According to r2SCAN+rVV10, tetragonal SnGeSe<sub>4</sub> in P-42c, tetragonal has a conventional cell volume (12 atoms) of 341.9 Å³.